Simulation summary

| Crystal | Symmetry | System | Theory | Remark | Result |
|---|---|---|---|---|---|
| α-Mg2V2O7 | P21/c | N on O's site, site 4e at 0.17 0.13 0.96 | r²SCAN with HSE06 band edges | further charges may be stable | number of unpaired electrons in the +3 charge state 0.00; number of unpaired electrons in the +2 charge state 1; number of unpaired electrons in the 0 charge state 1; number of unpaired electrons in the -1 charge state 0.00 |
| monoclinic lanthanum calcium oxoborate (Ca4LaO(BO3)3) | Cm | N-on-O substitution (NO), Wyckoff 4b, (x, y, z) = (0.32, 0.27, 0.95) | r²SCAN with HSE06 band edges | - | number of unpaired electrons in the +1 charge state 0.00; number of unpaired electrons in the 0 charge state 1; number of unpaired electrons in the -1 charge state 0.00 |
| Mg2Cd2TeSe3 | C2 | Cd vacancy | r²SCAN+rVV10 with HSE06 band edges | - | number of unpaired electrons in the +2 charge state 0.00; number of unpaired electrons in the -1 charge state 1; number of unpaired electrons in the -2 charge state 0.00 |
| monoclinic dibarium titanate (Ba2TiO4) | P21/c | K-on-Ba substitution (KBa), 4e (0.31, 0.16, 0.07) | r²SCAN with HSE06 band edges | - | number of unpaired electrons in the +1 charge state 0.00; number of unpaired electrons in the 0 charge state 1; number of unpaired electrons in the -1 charge state 0.00 |
| monoclinic Cu2MgSiTe3S | Cm | Co-on-Mg substitution (CoMg) | r²SCAN+rVV10 with HSE06 band edges | - | number of unpaired electrons in the 0 charge state 3; number of unpaired electrons in the -1 charge state 2 |
| Rb2K2OI2 | I4/mmm | I vacancy | r²SCAN+rVV10 with HSE06 band edges | - | number of unpaired electrons in the +1 charge state 0.00; number of unpaired electrons in the 0 charge state 1; number of unpaired electrons in the -1 charge state 0.00 |
| orthorhombic MgGaF5 | C2221 | O-on-F substitution (OF), 4a (0.66, 0, 0) | r²SCAN with HSE06 band edges | - | number of unpaired electrons in the +1 charge state 2; number of unpaired electrons in the 0 charge state 1; number of unpaired electrons in the -1 charge state 0.00 |
| MgGa2O4 | P4122 | Li on Mg's site | r²SCAN with HSE06 band edges | - | number of unpaired electrons in the +1 charge state 0.00; number of unpaired electrons in the 0 charge state 1; number of unpaired electrons in the -1 charge state 0.00 |
| monoclinic lead fluoride sulfate (Pb2(SO4)F2) | C2/c | O-on-F antisite defect (OF) | r²SCAN with HSE06 band edges | - | number of unpaired electrons in the +1 charge state 0.00; number of unpaired electrons in the 0 charge state 1; number of unpaired electrons in the -1 charge state 0.00 |
| cubic Er2MgSe4 | Fd-3m | native Se interstitial (Se_i) | r²SCAN+rVV10 with HSE06 band edges | - | number of unpaired electrons in the +2 charge state 0.00; number of unpaired electrons in the +1 charge state 1; number of unpaired electrons in the 0 charge state 0.00 |
| monoclinic Sr2Bi2O2S3 | C2/m | N-on-S substitution (NS), Wyckoff 4i, at 0.37 0 0.29 in direct coordinates | r²SCAN with HSE06 band edges | - | number of unpaired electrons in the 0 charge state 1; number of unpaired electrons in the -1 charge state 0.00 |
| monoclinic AlNbO4 | C2/m | interstitial Nb | r²SCAN with HSE06 band edges | - | number of unpaired electrons in the +5 charge state 0.00; number of unpaired electrons in the +4 charge state 1; number of unpaired electrons in the +3 charge state 2; number of unpaired electrons in the +2 charge state 1; number of unpaired electrons in the +1 charge state 0.00; number of unpaired electrons in the 0 charge state 1 |
| hexagonal yttrium(III) fluoride (YF3) | P63/m | Cu interstitial defect (Cu_i) | r²SCAN with HSE06 band edges | further charges may be stable | number of unpaired electrons in the +3 charge state 2; number of unpaired electrons in the +2 charge state 1; number of unpaired electrons in the +1 charge state 0.00; number of unpaired electrons in the 0 charge state 1; number of unpaired electrons in the -1 charge state 0.00 |
| monoclinic HgZn2Te3 | Cc | native Te interstitial (Te_i) | r²SCAN+rVV10 with HSE06 band edges | - | number of unpaired electrons in the +2 charge state 0.00; number of unpaired electrons in the +1 charge state 1; number of unpaired electrons in the 0 charge state 0.00 |
| monoclinic Ba2WO3F4 | Cc | native F interstitial (F_i) | r²SCAN with HSE06 band edges | - | number of unpaired electrons in the +1 charge state 0.00; number of unpaired electrons in the 0 charge state 1; number of unpaired electrons in the -1 charge state 0.00 |
| Na3Ag3W2O6F6 | R-3 | Ni on W's site | r²SCAN with HSE06 band edges | - | number of unpaired electrons in the +2 charge state 0.00; number of unpaired electrons in the +1 charge state 1; number of unpaired electrons in the 0 charge state 2; number of unpaired electrons in the -1 charge state 1; number of unpaired electrons in the -2 charge state 0.00; number of unpaired electrons in the -4 charge state 2 |